## Sr2CuTe2F2 (P-4m2)
r2SCAN results
lattice vibrational entropy at 50 K: 36.4 J/(mol K)
lattice vibrational entropy at 100 K: 99.4 J/(mol K)
lattice vibrational entropy at 200 K: 196.0 J/(mol K)
lattice vibrational entropy at 298 K: 260.4 J/(mol K)
lattice vibrational entropy at 600 K: 378.7 J/(mol K)
lattice vibrational entropy at 1000 K: 467.6 J/(mol K)

## Cs2PdI2Br4 (I4/mmm)
r²SCAN+rVV10 results
lattice vibrational entropy at 50 K: 116.1 J/(mol K)
lattice vibrational entropy at 100 K: 232.2 J/(mol K)
lattice vibrational entropy at 200 K: 373.5 J/(mol K)
lattice vibrational entropy at 298 K: 459.9 J/(mol K)
lattice vibrational entropy at 600 K: 615.6 J/(mol K)
lattice vibrational entropy at 1000 K: 729.9 J/(mol K)

## TlBS3 (P2_1/c)
r2SCAN results
lattice vibrational entropy at 50 K: 38.0 J/(mol K)
lattice vibrational entropy at 100 K: 71.5 J/(mol K)
lattice vibrational entropy at 200 K: 121.5 J/(mol K)
lattice vibrational entropy at 298 K: 159.0 J/(mol K)
lattice vibrational entropy at 600 K: 236.0 J/(mol K)
lattice vibrational entropy at 1000 K: 297.5 J/(mol K)

## Bi2Se3 (P21/m)
r²SCAN+rVV10 results
lattice vibrational entropy at 50 K: 48.0 J/(mol K)
lattice vibrational entropy at 100 K: 108.0 J/(mol K)
lattice vibrational entropy at 200 K: 186.0 J/(mol K)
lattice vibrational entropy at 298 K: 234.0 J/(mol K)
lattice vibrational entropy at 600 K: 320.0 J/(mol K)
lattice vibrational entropy at 1000 K: 383.5 J/(mol K)
lab value: Bi2Se3 (R-3m): standard entropy = 240 J/(mol K) (298 K)

## Na3SnSi3O9F (C2/m)
r2SCAN results
lattice vibrational entropy at 50 K: 20 J/(mol K)
lattice vibrational entropy at 100 K: 76 J/(mol K)
lattice vibrational entropy at 200 K: 202 J/(mol K)
lattice vibrational entropy at 298 K: 308 J/(mol K)
lattice vibrational entropy at 600 K: 546 J/(mol K)
lattice vibrational entropy at 1000 K: 746 J/(mol K)

## yttrium scandium oxide YSc3O6 (Ia-3)
r2SCAN results
lattice vibrational entropy at 50 K: 5 J/(mol K)
lattice vibrational entropy at 100 K: 30 J/(mol K)
lattice vibrational entropy at 200 K: 102 J/(mol K)
lattice vibrational entropy at 298 K: 171 J/(mol K)
lattice vibrational entropy at 600 K: 322 J/(mol K)
lattice vibrational entropy at 1000 K: 444 J/(mol K)

## molybdenum difluoride dioxide (MoO2F2) (Cmcm)
r²SCAN+rVV10 results
lattice vibrational entropy at 50 K: 8.0 J/(mol K)
lattice vibrational entropy at 100 K: 28.5 J/(mol K)
lattice vibrational entropy at 200 K: 70.5 J/(mol K)
lattice vibrational entropy at 298 K: 104.0 J/(mol K)
lattice vibrational entropy at 600 K: 177.0 J/(mol K)
lattice vibrational entropy at 1000 K: 237.0 J/(mol K)

## Ba2Zn2O2TeSe (P3m1)
r2SCAN results
lattice vibrational entropy at 50 K: 41.6 J/(mol K)
lattice vibrational entropy at 100 K: 112.0 J/(mol K)
lattice vibrational entropy at 200 K: 216.0 J/(mol K)
lattice vibrational entropy at 298 K: 286.4 J/(mol K)
lattice vibrational entropy at 600 K: 420.0 J/(mol K)
lattice vibrational entropy at 1000 K: 520.0 J/(mol K)